Simulation summary

AuCr2SbO4 (P3)
functional: r2SCAN+U+rVV10
unit cell volume (72 atoms): 974.2 Å³
volume per atom: 13.53 Å³

Ga3ScO6 (R3)
functional: DFT-PBE
unit-cell volume (hexagonal axes, Z = 3): 315.8 Å³
volume per atom: 10.53 Å³

Sc2InAl3N6 (P-3m1, no. 164)
functional: PET-OMAD-S (machine-learned potential)
unit-cell volume: 119.4 Å³
number of atoms in the cell: 12
volume per atom: 9.946 Å³

Ra2CeO4 (Pbam, no. 55)
functional: DFT-r2SCAN
volume of the conventional unit cell (Z = 2): 276.2 Å³

WCrSe4 (P-6m2)
functional: rev-vdW-DF2
cell volume (Z = 1): 118.4 Å³

InAl5As6 (Pmm2, no. 25)
functional: DFT-PBEsol
unit cell volume: 283.5 Å³
number of atoms in the cell: 12

CaZrHf2O7 (C2, no. 5)
functional: DFT-PBEsol
cell volume: 335.2 Å³
number of atoms in the cell: 22

ScAuAl (F-43m, no. 216)
functional: MACE-MPA-0 (machine-learned potential)
unit cell volume (12 atoms): 254.7 Å³

cadmium germanium nitride (R-3m, no. 166)
functional: DFT-r2SCAN
conventional cell volume (hexagonal axes, Z = 3): 196.8 Å³

Co2Al5 (C2/m, no. 12)
functional: DFT-PBEsol
cell volume (Z = 2): 182.1 Å³
volume per atom: 13.00 Å³

MgS (F-43m)
functional: OFR2
unit cell volume: 177.8 Å³
number of formula units Z: 4

TiV2 (Cmmm, no. 65)
functional: DFT-r2SCAN
cell volume (12 atoms): 174.6 Å³

K2TiTe2Se (P-1, no. 2)
functional: r2SCAN+rVV10
conventional cell volume (Z = 2): 429.7 Å³

InAl2B2As5 (Cm, no. 8)
functional: SevenNet-0+D3(BJ) (machine-learned potential)
unit-cell volume (20 atoms): 385.8 Å³
volume per atom: 19.29 Å³

Ru2VGe (Fm-3m, no. 225)
functional: vdW-DF3-opt2
volume of the unit cell (Z = 4): 214.6 Å³

Y3TlZnP4 (P-43m)
functional: DFT-PBE
unit-cell volume (Z = 1): 273.1 Å³